First-principles data

Sc₄Hf₃S₁₂ (C2/m, monoclinic) (element: S) was studied in r2SCAN+D4, where its surface sulfur vacancy formation energy equals 4.07 eV.